First-principles data

At the PBEsol+DMFT at 600 K with U = 7.9 eV and a fixed double counting level, rhombohedral Co9Si (#166) (u: 7.9, double counting: fixed, bands: pbesol, kelvin: 600) shows a magnetic ions' share of the states at the poorer edge of the gap by DMFT, taken as 0 if there is no gap or a wide band sets it of 0.00 %.